DFT results

rhombohedral SrHgS2 (R-3m, No. 166); HSE06; conventional cell volume (hexagonal axes): 410.6 Å³; number of atoms in the cell: 12; volume per atom: 34.22 Å³
HfMoSi2C4 (P3m1); PBEsol; conventional cell volume: 97.61 Å³; number of formula units Z: 1; volume per atom: 12.20 Å³
monoclinic Na2LaYTe4 (P2/m, No. 10); r2SCAN; conventional cell volume (Z = 1): 266.1 Å³; volume per atom: 33.26 Å³
rhombohedral Zn3MoO6 (R3, No. 146); r2SCAN; conventional cell volume (hexagonal axes, 30 atoms): 323.4 Å³; volume per atom: 10.78 Å³
rhombohedral GeBiSe3 (R-3, No. 148); optPBE-vdW; conventional cell volume (hexagonal axes, Z = 6): 882.4 Å³; volume per atom: 29.41 Å³
ScPdCuSn (F-43m); MS-PBEl; conventional cell volume: 271.0 Å³; number of atoms in the cell: 16; volume per atom: 16.93 Å³
trigonal Sn2GeSe3 (P3m1, No. 156); MACE-MPA-0 (machine-learned potential) (remark: doubtful); conventional cell volume: 155.2 Å³; number of atoms in the cell: 6
Cd3TeSSe (Cm); PBE; conventional cell volume: 730.6 Å³; number of atoms in the cell: 24